Calculated properties

| compound | space group | method | result |
|---|---|---|---|
| Cr2W3O12 | R-3, rhombohedral | r2SCAN+U | volume of the unit cell (hexagonal axes, Z = 6) 1737 Å³ |
| CaGa3Si | I4mm, tetragonal | GGA-PBE | cell volume V 207.2 Å³; number of atoms in the cell 10 |
| RbLiSO | P3m1, trigonal | LAK | volume of the conventional unit cell 182.6 Å³; number of formula units Z 2 |
| SiCl3 | C2/m, monoclinic | r2SCAN+D3(BJ) | volume of the conventional unit cell 452.2 Å³; number of formula units Z 4 |
| Gd2Sn2O7 | Fd-3m | r²SCAN | unit cell volume (Z = 8) 1150 Å³ |
| LiTlS | P2_13, cubic | r²SCAN | unit cell volume (12 atoms) 283.9 Å³ |
| Ru2Ni3Al2Si3 | Amm2, orthorhombic | HSE | unit cell volume (Z = 2) 234.3 Å³ |
| Sc2Si4O11 | P-1, triclinic | r2SCAN+D3(BJ) | conventional cell volume 242.7 Å³; number of formula units Z 1 |
| InGa4N5 | R3m, rhombohedral | PET-OMAD-S (machine-learned potential) | conventional cell volume (hexagonal axes) 365.3 Å³; number of formula units Z 3 |
| NbPtSi2 | P4/mmm, tetragonal | PET-OMat-S (machine-learned potential) | unit-cell volume 59.33 Å³; number of formula units Z 1 |
| Pt3NiSi4 | Cmc2_1, orthorhombic | SevenNet-0 (machine-learned potential) | unit cell volume 469.0 Å³; number of atoms in the cell 32 |
| L12 CoPt3 | - | vdW-DF3-opt2 | volume of the conventional unit cell 57.44 Å³; number of atoms in the cell 4 |